Simulation summary

formula & symmetry & system & method & remark & result \\
\hline
CdSn2O2Br2 & C2/m & - & r2SCAN+rVV10 & - & single-layer electron affinity 3.28 eV; layer height h from lowest to highest nucleus 3.99 angstrom; d_interlayer (bulk) 6.71 angstrom; distance of closest approach between atoms of different layers 3.92 angstrom \\
Nb2WSi6 & C222 & - & OFR2 & - & theoretical Eg 0.0 eV \\
HfZrCu2Sn4 & P4mm & - & r2SCAN meta-GGA & - & modulus of rigidity 45.5 GPa; elastic modulus (E) 119 GPa; Poisson ratio (ν) 0.31; mass per unit volume 9.09 g/cm3; incompressibility K 103 GPa; universal elastic anisotropy index 0.23 \\
Pd2Au2Bi (100) & P4/mbm & 7.2 Å film & r2SCAN+SOC & doubtful: the cells may differ in a second way, such as a distortion that only some of them made, so their differences needn't come from the stated change & work function Φ 4.1 eV \\